Crystal  Symmetry  Theory  Result
LiAgO  F-43m  r2SCAN  unit cell volume 152.5 Å³; number of formula units Z 4
ruarsite (AsRuS)  -  r2SCAN  cell volume V 194.9 Å³; number of atoms in the cell 12
BaBiLi  P63/mmc  r2SCAN  cell volume (6 atoms) 202.9 Å³
Mg3O4Zn  Imm2  r2SCAN  cell volume V 176.7 Å³; number of formula units Z 2; volume per atom 11.04 Å³
Al2Y  Fd-3m  r2SCAN  volume of the unit cell 484.6 Å³; number of atoms in the cell 24
AlBNSb  R3m  PET-OMat-S (machine-learned potential)  unit-cell volume (hexagonal axes, Z = 3) 178.7 Å³
Al4CuTi  Amm2  PBE  cell volume (12 atoms) 182.6 Å³; volume per atom 15.21 Å³
ZnBe2Te3  Cc  r2SCAN  unit cell volume (24 atoms) 587.8 Å³
GaReRu2  Fm-3m  r2SCAN  unit cell volume 226.1 Å³; number of atoms in the cell 16
Ba2OSe  P3m1  PBE  cell volume 148.1 Å³; number of atoms in the cell 4
Bi2Cu2Zr  P-3m1  PET-OMAD-S (machine-learned potential)  volume of the conventional unit cell (5 atoms) 113.0 Å³
AuInO4Sn  Pmc21  SevenNet-l3i5 (machine-learned potential)  volume of the conventional unit cell 195.2 Å³; number of atoms in the cell 14